Calculated properties

When the interface of AlGaP (68.75% Al) with aluminum phosphide (substrate: AlP(001)) is calculated with HSE06 with spin–orbit coupling, the CBO (AlP relative to Al₀.₆₈₇₅Ga₀.₃₁₂₅P) is -0.173 eV, the VBO (Al₀.₆₈₇₅Ga₀.₃₁₂₅P relative to AlP) is 0.201 eV, the calculated band gap Eg of Al₀.₆₈₇₅Ga₀.₃₁₂₅P is 2.22 eV and the calculated band gap Eg of AlP is 2.25 eV. We ran HSE06 with spin–orbit coupling on the interface of In₀.₅Al₀.₃₇₅Ga₀.₁₂₅As₀.₆₂₅Sb₀.₃₇₅ with In₀.₅Al₀.₃₇₅Ga₀.₁₂₅Sb (substrate: AlSb(001)) and found that its CBO (In₀.₅Al₀.₃₇₅Ga₀.₁₂₅Sb relative to In₀.₅Al₀.₃₇₅Ga₀.₁₂₅As₀.₆₂₅Sb₀.₃₇₅) is 0.568 eV, its VBO (In₀.₅Al₀.₃₇₅Ga₀.₁₂₅As₀.₆₂₅Sb₀.₃₇₅ relative to In₀.₅Al₀.₃₇₅Ga₀.₁₂₅Sb) is -0.383 eV, its calculated band gap Eg of In₀.₅Al₀.₃₇₅Ga₀.₁₂₅As₀.₆₂₅Sb₀.₃₇₅ is 0.679 eV and its calculated band gap Eg of In₀.₅Al₀.₃₇₅Ga₀.₁₂₅Sb is 0.864 eV. We ran HSE06 with spin–orbit coupling on the interface of In₀.₆₈₇₅Al₀.₃₁₂₅As₀.₉₃₇₅Sb₀.₀₆₂₅ with In₀.₃₁₂₅Al₀.₆₈₇₅As₀.₇₅Sb₀.₂₅ (substrate: GaAs₀.₂₅Sb₀.₇₅(001)) and found that its CBO (In₀.₃₁₂₅Al₀.₆₈₇₅As₀.₇₅Sb₀.₂₅ relative to In₀.₆₈₇₅Al₀.₃₁₂₅As₀.₉₃₇₅Sb₀.₀₆₂₅) is 0.561 eV, its VBO (In₀.₆₈₇₅Al₀.₃₁₂₅As₀.₉₃₇₅Sb₀.₀₆₂₅ relative to In₀.₃₁₂₅Al₀.₆₈₇₅As₀.₇₅Sb₀.₂₅) is -0.057 eV, its calculated band gap Eg of In₀.₆₈₇₅Al₀.₃₁₂₅As₀.₉₃₇₅Sb₀.₀₆₂₅ is 0.821 eV and its calculated band gap Eg of In₀.₃₁₂₅Al₀.₆₈₇₅As₀.₇₅Sb₀.₂₅ is 1.325 eV. We ran a dielectric-dependent hybrid with spin–orbit coupling on BaHf0.25Ti0.75O3/PbSnO3 on SrHfO3(001) (remark: this method failed a lab check: barrier for electrons) and found that its CBO (PbSnO₃ relative to BaHf₀.₂₅Ti₀.₇₅O₃) is 0.0471 eV. When SrZr0.75Sn0.25O3/KNbO3 on SrZr0.75Sn0.25O3(001) is calculated with a dielectric-dependent hybrid with spin–orbit coupling (remark: this method failed a lab check: barrier for electrons), the CBO (KNbO₃ relative to SrZr₀.₇₅Sn₀.₂₅O₃) is -2.75 eV. We ran HSE06 with spin–orbit coupling on the interface of InGaAs (31.25% In) with Al₀.₃₇₅Ga₀.₆₂₅As₀.₉₃₇₅P₀.₀₆₂₅ (substrate: GaAs(001)) and found that its CBO (Al₀.₃₇₅Ga₀.₆₂₅As₀.₉₃₇₅P₀.₀₆₂₅ relative to In₀.₃₁₂₅Ga₀.₆₈₇₅As) is 0.613 eV, its VBO (In₀.₃₁₂₅Ga₀.₆₈₇₅As relative to Al₀.₃₇₅Ga₀.₆₂₅As₀.₉₃₇₅P₀.₀₆₂₅) is 0.367 eV, its calculated band gap Eg of In₀.₃₁₂₅Ga₀.₆₈₇₅As is 0.878 eV and its calculated band gap Eg of Al₀.₃₇₅Ga₀.₆₂₅As₀.₉₃₇₅P₀.₀₆₂₅ is 1.858 eV. When the interface of GaAs₀.₁₂₅P₀.₅₆₂₅Sb₀.₃₁₂₅ with germanium (substrate: Ge(110)) is calculated with HSE06 with spin–orbit coupling (remark: this method failed a lab check: barrier for electrons), the CBO (Ge relative to GaAs₀.₁₂₅P₀.₅₆₂₅Sb₀.₃₁₂₅) is -0.326 eV. We ran HSE06 with spin–orbit coupling on In0.5625Al0.4375Sb/In0.125Ga0.875Sb on AlSb(001) and found that its CBO (In₀.₁₂₅Ga₀.₈₇₅Sb relative to In₀.₅₆₂₅Al₀.₄₃₇₅Sb) is -0.467 eV, its VBO (In₀.₅₆₂₅Al₀.₄₃₇₅Sb relative to In₀.₁₂₅Ga₀.₈₇₅Sb) is -0.075 eV, its calculated band gap Eg of In₀.₅₆₂₅Al₀.₄₃₇₅Sb is 0.953 eV and its calculated band gap Eg of In₀.₁₂₅Ga₀.₈₇₅Sb is 0.411 eV. We ran HSE06 with spin–orbit coupling on the interface of In₀.₁₈₇₅Al₀.₃₁₂₅Ga₀.₅As₀.₇₅P₀.₂₅ with InAsP (81.25% P) (substrate: InP(001)) and found that its CBO (InAs₀.₁₈₇₅P₀.₈₁₂₅ relative to In₀.₁₈₇₅Al₀.₃₁₂₅Ga₀.₅As₀.₇₅P₀.₂₅) is -0.367 eV, its VBO (In₀.₁₈₇₅Al₀.₃₁₂₅Ga₀.₅As₀.₇₅P₀.₂₅ relative to InAs₀.₁₈₇₅P₀.₈₁₂₅) is 0.229 eV, its calculated band gap Eg of In₀.₁₈₇₅Al₀.₃₁₂₅Ga₀.₅As₀.₇₅P₀.₂₅ is 1.30 eV and its calculated band gap Eg of InAs₀.₁₈₇₅P₀.₈₁₂₅ is 1.17 eV. When β-In0.25Ga1.75O3/β-Al0.25Ga1.75O3 on β-In0.25Ga1.75O3(010) is calculated with a dielectric-dependent hybrid with spin–orbit coupling, the CBO (β-Al₀.₂₅Ga₁.₇₅O₃ relative to β-In₀.₂₅Ga₁.₇₅O₃) is 0.403 eV, the calculated band gap Eg of β-In₀.₂₅Ga₁.₇₅O₃ is 4.747 eV and the calculated band gap Eg of β-Al₀.₂₅Ga₁.₇₅O₃ is 5.046 eV. When the interface of AlGaP (87.5% Al) with Al₀.₅Ga₀.₅As₀.₀₆₂₅P₀.₉₃₇₅ (substrate: GaP(001)) is calculated with HSE06 with spin–orbit coupling, the CBO (Al₀.₅Ga₀.₅As₀.₀₆₂₅P₀.₉₃₇₅ relative to Al₀.₈₇₅Ga₀.₁₂₅P) is 0.226 eV, the VBO (Al₀.₈₇₅Ga₀.₁₂₅P relative to Al₀.₅Ga₀.₅As₀.₀₆₂₅P₀.₉₃₇₅) is -0.280 eV, the calculated band gap Eg of Al₀.₈₇₅Ga₀.₁₂₅P is 2.203 eV and the calculated band gap Eg of Al₀.₅Ga₀.₅As₀.₀₆₂₅P₀.₉₃₇₅ is 2.148 eV. We ran HSE06 with spin–orbit coupling on the interface of AlGaN (50% Al) with InAlN (6.25% In) (substrate: AlN(0001)) and found that its CBO (In₀.₀₆₂₅Al₀.₉₃₇₅N relative to Al₀.₅Ga₀.₅N) is 0.350 eV, its calculated band gap Eg of Al₀.₅Ga₀.₅N is 4.367 eV and its calculated band gap Eg of In₀.₀₆₂₅Al₀.₉₃₇₅N is 4.974 eV. We ran HSE06 with spin–orbit coupling on the interface of InGaAs (43.75% In) with In₀.₃₁₂₅Al₀.₃₇₅Ga₀.₃₁₂₅As (substrate: In₀.₂₅Ga₀.₇₅As(001)) and found that its CBO (In₀.₃₁₂₅Al₀.₃₇₅Ga₀.₃₁₂₅As relative to In₀.₄₃₇₅Ga₀.₅₆₂₅As) is 0.398 eV, its VBO (In₀.₄₃₇₅Ga₀.₅₆₂₅As relative to In₀.₃₁₂₅Al₀.₃₇₅Ga₀.₃₁₂₅As) is 0.247 eV, its calculated band gap Eg of In₀.₄₃₇₅Ga₀.₅₆₂₅As is 0.747 eV and its calculated band gap Eg of In₀.₃₁₂₅Al₀.₃₇₅Ga₀.₃₁₂₅As is 1.39 eV. We ran HSE06 with spin–orbit coupling on the interface of AlGaSb (68.75% Al) with GaPSb (93.75% Sb) (substrate: InAs(001)) and found that its CBO (GaP₀.₀₆₂₅Sb₀.₉₃₇₅ relative to Al₀.₆₈₇₅Ga₀.₃₁₂₅Sb) is -0.459 eV, its VBO (Al₀.₆₈₇₅Ga₀.₃₁₂₅Sb relative to GaP₀.₀₆₂₅Sb₀.₉₃₇₅) is -0.260 eV, its calculated band gap Eg of Al₀.₆₈₇₅Ga₀.₃₁₂₅Sb is 1.298 eV and its calculated band gap Eg of GaP₀.₀₆₂₅Sb₀.₉₃₇₅ is 0.579 eV. When In0.75Ga0.25P0.8125Sb0.1875/InP on InP(001) is calculated with HSE06 with spin–orbit coupling, the CBO (InP relative to In₀.₇₅Ga₀.₂₅P₀.₈₁₂₅Sb₀.₁₈₇₅) is -0.030 eV, the VBO (In₀.₇₅Ga₀.₂₅P₀.₈₁₂₅Sb₀.₁₈₇₅ relative to InP) is 0.442 eV, the calculated band gap Eg of In₀.₇₅Ga₀.₂₅P₀.₈₁₂₅Sb₀.₁₈₇₅ is 0.973 eV and the calculated band gap Eg of InP is 1.384 eV.